r²SCAN predicts that InAu<sub>3</sub>Ag (P2<sub>1</sub>/m) has a mean atoms-in-molecules (AIM) charge on Ag of 0.19 e, a mean atoms-in-molecules (AIM) charge on Au of -0.33 e and a mean atoms-in-molecules (AIM) charge on In of 0.78 e.